DFT results

According to derived from Berry phases for the Born charges (r2SCAN+U), Ti2V4O9 [P-3c1, no. 165] has a largest principal Born charge of V of 4.96 e.